First-principles data

Compound  Symmetry  Functional  Net magnetic moment [μB/atom]
MgFe6Ge4  #166  r2SCAN  0.00